DFT results

K$_{2}$PtSe$_{2}$ (Immm)
functional: PET-OMAD-S (machine-learned potential)
volume: 26.4 Å³ per atom